Computed values

compound, space group, theory, dNN(Ga–S) [Å]
Ga2S3, "P6_122, no. 178", r2SCAN meta-GGA, 2.21